First-principles data

DFT (r2SCAN) run on orthorhombic Cd3MgO4 (Cmmm, No. 65) finished: band center of the strongest IR absorption = 245 1/cm, IR intensity of the most intense mode = 1219 km/mol, sum of infrared (IR) band intensities = 5088 km/mol, highest polar LO phonon frequency = 533 1/cm